We ran r²SCAN on a neutral missing Cl atom (site 3 of 3) in RbCrCl₃ in No. 15 (40-atom simulation cell, with respect to the elemental phases) (remark: not the ground state) and found that its formation energy is 3.4 eV. We ran r²SCAN on Na₂Y(CO₃)F₃ in No. 61 and found that its formation energy is -3.0 eV per atom. When SrCaS₂ in No. 129 is calculated with r2SCAN+rVV10, the mean phonon frequency (Sr) is 132 cm-1, the mean phonon frequency (Ca) is 172 cm-1 and the mean phonon frequency (S) is 209 cm-1. When Ni₅Si₃ in No. 59 is calculated with r²SCAN, the density is 7.27 g/cm³, the energy above competing phases is 30 meV/atom, the cohesive energy is 5.13 eV/atom and the states at Fermi level is 0.21 per eV per atom. We ran r²SCAN on Zn₄Se₃S in No. 160 and found that its largest Pockels coefficient is 2.65 pm/V, its largest n3r is 40.4 pm/V and its largest n3r over the permittivity along the field is 4.38 pm/V. We ran r²SCAN on K₂NaPuF₈ in No. 139 and found that its effective density of valence states at 300 K is 1.7e+21 per cm³, its distance to the next valence band of its spin is 0.00 eV and its distance to the valence top of the other spin is 0.62 eV. We ran r²SCAN on an I dopant on a Te site in Ge₆SSe₄Te in No. 1 (substitution level 1/4) and found that its calculated widest gap near the Fermi level is 0.343 eV and its calculated gap between filled and empty levels is 0.000 eV. When Sr₂Sb in No. 139 is calculated with r2SCAN+SOC (remark: The undoped crystal's own electrons and holes change the coefficient by 10 μV/K or more up to 10²⁰ per cm³ at 300 K, up to 10²¹ at 600 K and up to 10²¹ at 900 K, and the second set's often at heavier doping and lower temperature too. Those values, of which some even have their sign reversed, hang on the overlap, and on giving electrons and holes the same relaxation time. r2SCAN can close a real gap), the undoped conductivity over relaxation time (a, 300 K) is 33 ×10¹⁸ per Ω m s, the undoped conductivity over relaxation time (a, 600 K) is 41 ×10¹⁸ per Ω m s, the undoped conductivity over relaxation time (a, 900 K) is 46 ×10¹⁸ per Ω m s, the undoped conductivity over relaxation time (c, 300 K) is 3.9 ×10¹⁸ per Ω m s, the undoped conductivity over relaxation time (c, 600 K) is 4.0 ×10¹⁸ per Ω m s and the undoped conductivity over relaxation time (c, 900 K) is 4.3 ×10¹⁸ per Ω m s. We ran r2SCAN+SOC on electrons as charge carriers in Ag₂CdGeTe₂Se₂ in No. 42 (remark: The undoped crystal's own electrons and holes change the coefficient by 10 μV/K or more up to 10¹⁸ per cm³ at 300 K, up to 10¹⁹ at 600 K and up to 10¹⁹ at 900 K, and the second set's often at heavier doping and lower temperature too. Those values hang on the gap, and on giving electrons and holes the same relaxation time. r2SCAN usually makes a gap too narrow. HSE06 gives these bands a gap of 0.41 eV) and found that its Seebeck coefficient at 300 K (doping 1e+18 per cm³) is -81 μV/K, its Seebeck coefficient at 300 K (doping 1e+19 per cm³) is -60 μV/K and its Seebeck coefficient at 300 K (doping 1e+20 per cm³) is -46 μV/K. When the (101) surface plane of C₇H₆AgF₃N₄O₃S in No. 4 (top layer H, then F (out of CNHF), CNH (out of CNHF) and 2 C, from the bulk band edges) is calculated with HSE, the surface electron affinity is 1.4 eV. When interstitial Ga (Gaᵢ) diffusion in rock-salt MgO in No. 225 (q=+3) is calculated with HSE, the migration barrier (in all three dimensions) is 0.67 eV. When Fe2Ge in Pnma is calculated with r²SCAN, the states at the Fermi level is 0.65 per eV per atom.